When tetragonal beryllium magnesium telluride BeMg3Te4 [I-42m] is calculated with B3LYP+SOC, the calculated smallest direct gap is 3.480 eV.
When tetragonal Rb2KZrOF5 [I4mm] is calculated with DFT-PBEsol, the calculated smallest direct gap is 4.605 eV.
When trigonal InGa2TeSe2 [P3m1] is calculated with M06-HF, the calculated smallest direct gap is 5.523 eV.
When monoclinic Cs4Cu4Te3Se [Cm] (-1.5% [100] uniaxial strain) is calculated with hybrid DFT (HSE06), the calculated smallest direct gap is 2.584 eV.
When B4NPAs2 [P-4m2] is calculated with WC, the calculated smallest direct gap is 0.422 eV.
We ran hybrid DFT (HSE06) on monoclinic scandium indium aluminum nitride Sc2InAlN4 [Pm] and found that its calculated smallest direct gap is 3.244 eV.
We ran DFT-PBEsol on anti-Ruddlesden–Popper Ca4As2O and found that its calculated smallest direct gap is 1.330 eV.
When Zn2CdTe3 [Cmc21] is calculated with SOGGA11-X, the calculated smallest direct gap is 3.511 eV.